Simulation summary

Compound; Space group; Method; net magnetic moment μ [Bohr magnetons per atom]
Y₂FeAl₃; R3̄m; DFT (r2SCAN); 0.44